Calculated properties

Compound; Symmetry; Method; Net moment per formula unit [μB]
orthorhombic Bi₂Hg₂PdLi; F222; DFT (PBE); 0.00